Simulation summary

| compound | symmetry | method | result |
|---|---|---|---|
| In$_2$Ga$_4$Te$_5$Se | Cm, monoclinic | r2SCAN+D3(BJ) | volume of the unit cell (24 atoms) 754.7 Å³; volume per atom 31.45 Å³ |
| Ga5B2As4Sb3 | R3m | SevenNet-l3i5 (machine-learned potential) | unit cell volume (hexagonal axes, Z = 3) 961.3 Å³; volume per atom 22.89 Å³ |
| As$_3$PSe$_6$ | Pm, monoclinic | HSE06+D3(BJ) | cell volume V (10 atoms) 217.8 Å³ |
| MnIrSn | F-43m | LAK | unit cell volume 243.1 Å³; number of formula units Z 4; volume per atom 20.26 Å³ |
| W3MoSi2 | Fmm2 | PET-MAD-S 1.6 (machine-learned potential) | unit cell volume (24 atoms) 344.8 Å³ |
| ZnHfN$_2$ | R$\bar{3}$m, rhombohedral | r2SCAN | conventional cell volume (hexagonal axes, Z = 3) 164.6 Å³; volume per atom 13.72 Å³ |
| MgScZr$_2$ | P4mm, tetragonal | r2SCAN | unit cell volume 93.36 Å³; number of formula units Z 1; volume per atom 23.34 Å³ |
| ordered Sn$_{0.25}$Si$_{0.75}$ | R3m, rhombohedral | LDA | unit cell volume (hexagonal axes, 12 atoms) 271.1 Å³ |
| Pd2Ga3 | P-3m1 | r2SCAN-L | cell volume 82.77 Å³; number of atoms in the cell 5; volume per atom 16.55 Å³ |
| InSi$_{23}$ | Pm$\bar{3}$n, cubic | r2SCAN | unit-cell volume (Z = 2) 1064 Å³ |
| Pb$_3$Zn$_2$S$_3$Se$_2$ | Cm, monoclinic | PBE | cell volume V (Z = 2) 564.3 Å³; volume per atom 28.21 Å³ |
| Zn$_2$SeTe | P3m1, trigonal | PBEsol | volume of the conventional unit cell 100.6 Å³; number of formula units Z 1 |